Simulation summary

Calculations on AcSb in #225 with r2SCAN+rVV10 yield a magnetic moment of 0.00 μB/formula unit. With HSE06 hybrid DFT, we obtain for Ra<sub>2</sub>AcTaO<sub>6</sub> in #148 a net magnetic moment of 0.00 μB/formula unit. With SCAN, we obtain for Ta<sub>2</sub>CrGe<sub>3</sub>C<sub>6</sub> in #156 (remark: another spin order may be lower) a magnetic moment of 2.55 μB per formula unit. With r2SCAN meta-GGA, we obtain for CoPd<sub>4</sub>Pt in #12 a total spin moment of 3.89 μB/formula unit. Calculations on Hf<sub>3</sub>N<sub>4</sub> in #74 with r2SCAN meta-GGA yield a total spin moment of 0.00 μB/formula unit. Calculations on Y<sub>5</sub>InTe<sub>4</sub> in #87 with r2SCAN+rVV10 yield a total magnetic moment per formula unit of 0.00 μB. Calculations on ZrTiAsO in P4/nmm with r2SCAN meta-GGA yield a net moment of 0.00 μB/formula unit. With r2SCAN meta-GGA, we obtain for Zn<sub>4</sub>Ga<sub>6</sub>O<sub>12</sub>S in #217 a total spin moment per formula unit of 0.00 μB. With r2SCAN meta-GGA, we obtain for Fe<sub>13</sub>Ga<sub>3</sub> in #221 a magnetic moment of 33.32 μB/formula unit. With r2SCAN+U, we obtain for GdCu<sub>3</sub>Al<sub>4</sub>O<sub>12</sub> in #204 (remark: the magnetic order is undecided) a net moment of 7.0 μB/formula unit. Calculations on EuGa2P2 in P2/m with PBE+U (remark: another spin order may be lower) yield a total magnetization of 7.0 μB per formula unit. Calculations on BaSr<sub>3</sub>Er<sub>2</sub>Nb<sub>2</sub>O<sub>12</sub> in #8 with r2SCAN+rVV10 (remark: 4f moments left out) yield a total magnetic moment of 0.00 μB/formula unit.